Computed values

formula  space group  case  functional  remark  result
CdGaSbS  R3m  S vacancy, in the growth that favours it most  r2SCAN+rVV10 with HSE06 band edges  -  formation energy at the VBM for charge state +2 1.81 eV; formation energy at the VBM for charge state +1 1.90 eV; formation energy at the VBM for charge state 0 1.33 eV; formation energy at the VBM for charge state -1 2.20 eV; formation energy at the VBM for charge state -2 3.09 eV
KAuS5  Ibam  S vacancy, site 16k at 0.21 0.18 0.11, in the growth that favours it most  r2SCAN with HSE06 band edges  further charges may be stable; From another starting structure this defect rearranged the whole cell, so a lower form exists, its energies are upper limits, and its levels may be wrong  formation energy at the VBM for charge state +1 0.23 eV; formation energy at the VBM for charge state 0 0.46 eV
NaPO$_{3}$  P$\bar{1}$, #2  Cu at an interstitial site, in the growth that favours it most  r2SCAN with HSE06 band edges  -  formation energy at the VBM for charge state +3 -2.70 eV; formation energy at the VBM for charge state +2 -3.33 eV; formation energy at the VBM for charge state +1 -1.72 eV; formation energy at the VBM for charge state 0 3.98 eV; formation energy at the VBM for charge state -1 8.06 eV
YBO2Se  Cmc21  Y vacancy, in the growth that favours it most  r2SCAN with HSE06 band edges  -  formation energy at the VBM for charge state +1 2.90 eV; formation energy at the VBM for charge state 0 4.40 eV; formation energy at the VBM for charge state -1 4.97 eV; formation energy at the VBM for charge state -2 5.71 eV; formation energy at the VBM for charge state -3 7.59 eV
La$_{2}$Cu$_{2}$O$_{2}$TeS  P4mm, #99  La-site Mg, site 1b at 0.5 0.5 0.27, in the growth that favours it most  r2SCAN with HSE06 band edges  -  formation energy at the VBM for charge state 0 1.38 eV; formation energy at the VBM for charge state -1 1.41 eV
ZnInGaO$_{4}$  R3m, #160  Ga-site Cr, in the growth that favours it most  r2SCAN with HSE06 band edges  -  formation energy at the VBM for charge state +3 -2.01 eV; formation energy at the VBM for charge state +2 -1.75 eV; formation energy at the VBM for charge state +1 -0.94 eV; formation energy at the VBM for charge state 0 1.02 eV; formation energy at the VBM for charge state -1 4.66 eV
wurtzite-stannite Cu$_{2}$CdSnS$_{4}$  -  Cd-site Li, in the growth that favours it most  r2SCAN with HSE06 band edges  -  formation energy at the VBM for charge state 0 0.78 eV; formation energy at the VBM for charge state -1 0.85 eV
AlSnSbO$_{6}$  P$\bar{3}$1c, #163  Al antisite on the Sn site, in the growth that favours it most  r2SCAN with HSE06 band edges  further charges may be stable  formation energy at the VBM for charge state +1 3.04 eV; formation energy at the VBM for charge state 0 2.39 eV; formation energy at the VBM for charge state -1 3.81 eV
ordered Ga$_{0.25}$Al$_{0.75}$N  Pm, #6  Al antisite on the Ga site, in the growth that favours it most  r2SCAN with HSE06 band edges  -  formation energy at the VBM for charge state 0 -0.10 eV
ordered SrSe$_{0.25}$S$_{0.75}$  C2/m, #12  Se vacancy, in the growth that favours it most  r2SCAN+rVV10 with HSE06 band edges  further charges may be stable  formation energy at the VBM for charge state +2 -3.79 eV; formation energy at the VBM for charge state +1 -2.30 eV; formation energy at the VBM for charge state 0 0.46 eV
WSb2O6  P-1  Sn on Sb's site, site 2i at 0.38 0.92 0.33, in the growth that favours it most  r2SCAN with HSE06 band edges  -  formation energy at the VBM for charge state 0 1.66 eV; formation energy at the VBM for charge state -1 2.88 eV
Sr4Ta2O9  P63/m  V on Ta's site, in the growth that favours it most  r2SCAN with HSE06 band edges  further charges may be stable  formation energy at the VBM for charge state +1 -0.31 eV; formation energy at the VBM for charge state -1 4.89 eV; formation energy at the VBM for charge state -2 9.90 eV; formation energy at the VBM for charge state -3 15.06 eV
CsAsSe$_{2}$  Pbca, #61  interstitial As, in the growth that favours it most  r2SCAN+rVV10 with HSE06 band edges  further charges may be stable; From another starting structure this defect rearranged the whole cell, so a lower form exists, its energies are upper limits, and its levels may be wrong  formation energy at the VBM for charge state +3 1.65 eV; formation energy at the VBM for charge state +2 1.32 eV; formation energy at the VBM for charge state +1 0.82 eV; formation energy at the VBM for charge state -1 2.43 eV
SrPTe$_{3}$  P2$_{1}$/c, #14  H at an interstitial site, in the growth that favours it most  r2SCAN+rVV10 with HSE06 band edges  -  formation energy at the VBM for charge state +1 0.72 eV; formation energy at the VBM for charge state 0 2.07 eV; formation energy at the VBM for charge state -1 2.66 eV; formation energy at the VBM for charge state -2 4.67 eV; formation energy at the VBM for charge state -3 6.48 eV
ordered CuIn$_{0.5}$Al$_{0.5}$Se$_{2}$  I$\bar{4}$2m, #121  In vacancy, in the growth that favours it most  r2SCAN with HSE06 band edges  further charges may be stable  formation energy at the VBM for charge state +1 2.57 eV; formation energy at the VBM for charge state -1 2.78 eV; formation energy at the VBM for charge state -2 3.18 eV; formation energy at the VBM for charge state -3 4.01 eV
BaSi$_{7}$N$_{10}$  Pc, #7  interstitial N, in the growth that favours it most  r2SCAN with HSE06 band edges  -  formation energy at the VBM for charge state +3 2.21 eV; formation energy at the VBM for charge state +2 2.07 eV; formation energy at the VBM for charge state +1 2.70 eV; formation energy at the VBM for charge state 0 4.33 eV; formation energy at the VBM for charge state -1 7.38 eV; formation energy at the VBM for charge state -2 11.14 eV
scheelite-type YVO$_{4}$  -  O vacancy, in the growth that favours it most  r2SCAN with HSE06 band edges  -  formation energy at the VBM for charge state +2 -4.59 eV; formation energy at the VBM for charge state 0 2.27 eV
Y$_{4}$GeO$_{8}$  Pnma, #62  Ge-site Sb, in the growth that favours it most  r2SCAN with HSE06 band edges  -  formation energy at the VBM for charge state -1 4.05 eV
YScO$_{3}$  Ibca, #73  Y-site Pm, site 8e at 0 0.25 0.04, in the growth that favours it most  r2SCAN with HSE06 band edges  further charges may be stable  formation energy at the VBM for charge state 0 0.44 eV; formation energy at the VBM for charge state -1 5.63 eV; formation energy at the VBM for charge state -2 10.88 eV
cristobalite-type BAsO$_{4}$  I$\bar{4}$, #82  O-site C, in the growth that favours it most  r2SCAN with HSE06 band edges  further charges may be stable  formation energy at the VBM for charge state +1 3.72 eV; formation energy at the VBM for charge state 0 6.29 eV; formation energy at the VBM for charge state -1 11.48 eV
CuGa$_{2}$AsSe$_{2}$  I$\bar{4}$m2, #119  Ga-site Si, in the growth that favours it most  r2SCAN with HSE06 band edges  -  formation energy at the VBM for charge state +1 0.07 eV; formation energy at the VBM for charge state 0 0.94 eV
LaB3O6  C2/c  B vacancy, site 4e at 0 0.78 0.25, in the growth that favours it most  r2SCAN with HSE06 band edges  further charges may be stable  formation energy at the VBM for charge state -3 11.44 eV
Si$_{2}$ON$_{2}$  Cmc2$_{1}$, #36  Si-site Sc, in the growth that favours it most  r2SCAN with HSE06 band edges  further charges may be stable  formation energy at the VBM for charge state 0 4.40 eV; formation energy at the VBM for charge state -1 5.79 eV; formation energy at the VBM for charge state -2 12.59 eV
CsErZnSe3  Cmcm  Mg on Er's site, in the growth that favours it most  r2SCAN+rVV10 with HSE06 band edges  further charges may be stable  formation energy at the VBM for charge state +1 0.62 eV; formation energy at the VBM for charge state 0 0.53 eV; formation energy at the VBM for charge state -1 1.18 eV